Simulation summary

Crystal, Space group, System, Functional, Result
rhombohedral Ni2MnGeO6, R3, at 300 K, r2SCAN+U, lattice thermal conductivity 17 W m⁻¹ K⁻¹; isotopically pure κph 17 W m⁻¹ K⁻¹; lattice thermal conductivity at a grain size of 100 nm 9.4 W m⁻¹ K⁻¹; lattice thermal diffusivity (D_lat) 5.3 mm²/s; constant-volume volumetric heat capacity ρc_v 3.23 MJ/(m³ K); heat-capacity-weighted anharmonic phonon linewidth as a percentage of frequency 1.2
Zn3MnS4, P3m1, at 300 K, DFT (r2SCAN), lattice thermal conductivity 21 W m⁻¹ K⁻¹; isotopically pure κph 22 W m⁻¹ K⁻¹; lattice thermal conductivity at a grain size of 100 nm 7.8 W m⁻¹ K⁻¹; lattice thermal diffusivity (D_lat) 11 mm²/s; constant-volume volumetric heat capacity ρc_v 1.87 MJ/(m³ K); heat-capacity-weighted anharmonic phonon linewidth as a percentage of frequency 1.7
monoclinic Mg2ZrO4, C2/m, at 300 K, DFT (r2SCAN), lattice thermal conductivity 13 W m⁻¹ K⁻¹; isotopically pure κph 13 W m⁻¹ K⁻¹; lattice thermal conductivity at a grain size of 100 nm 7.0 W m⁻¹ K⁻¹; lattice thermal diffusivity (D_lat) 5.5 mm²/s; constant-volume volumetric heat capacity ρc_v 2.39 MJ/(m³ K); heat-capacity-weighted anharmonic phonon linewidth as a percentage of frequency 2.1
monoclinic BaMo2(P2O7)2, C2/c, at 300 K, r2SCAN+U, lattice thermal conductivity 1.4 W m⁻¹ K⁻¹; isotopically pure κph 1.4 W m⁻¹ K⁻¹; lattice thermal conductivity at a grain size of 100 nm 1.3 W m⁻¹ K⁻¹; lattice thermal diffusivity (D_lat) 0.69 mm²/s; constant-volume volumetric heat capacity ρc_v 2.03 MJ/(m³ K); heat-capacity-weighted anharmonic phonon linewidth as a percentage of frequency 2.7
rhombohedral Ni2ZrSnO6, R3, at 600 K, r2SCAN+U, a-axis lattice thermal conductivity 5.8 W m⁻¹ K⁻¹; κL along b 5.8 W m⁻¹ K⁻¹; lattice thermal conductivity along [001] 6.5 W m⁻¹ K⁻¹
monoclinic Sr2Ag(BO3)2, C2/m, at 300 K, DFT (r2SCAN), lattice thermal conductivity 2.6 W m⁻¹ K⁻¹; isotopically pure κph 2.6 W m⁻¹ K⁻¹; lattice thermal conductivity at a grain size of 100 nm 2.1 W m⁻¹ K⁻¹; lattice thermal diffusivity (D_lat) 1.1 mm²/s; constant-volume volumetric heat capacity ρc_v 2.31 MJ/(m³ K); heat-capacity-weighted anharmonic phonon linewidth as a percentage of frequency 3.5
ZnInGaTe4, I-4, at 300 K, r2SCAN+rVV10, lattice thermal conductivity 4.2 W m⁻¹ K⁻¹; isotopically pure κph 4.3 W m⁻¹ K⁻¹; lattice thermal conductivity at a grain size of 100 nm 2.3 W m⁻¹ K⁻¹; lattice thermal diffusivity (D_lat) 3.4 mm²/s; constant-volume volumetric heat capacity ρc_v 1.25 MJ/(m³ K); heat-capacity-weighted anharmonic phonon linewidth as a percentage of frequency 0.97
monoclinic Mg2MnN2, C2/m, at 300 K, DFT (r2SCAN), a-axis lattice thermal conductivity 14 W m⁻¹ K⁻¹; κL along b 14 W m⁻¹ K⁻¹; lattice thermal conductivity along [001] 11 W m⁻¹ K⁻¹